First-principles data

orthorhombic Zr4CN3 [Cmmm] | DFT (PBEsol) | ΔHf: -1.7 eV atom⁻¹
monoclinic Sr2Ca2CoFe3O12 [Pm] | r2SCAN+U | ΔHf: -2.1 eV atom⁻¹
orthorhombic KYHgSe3 [Cmcm] | r2SCAN+rVV10 | ΔHf: -1.4 eV atom⁻¹
tetragonal Ba4SrFe5O15 [P4/mmm] | r2SCAN+U | ΔHf: -2.2 eV atom⁻¹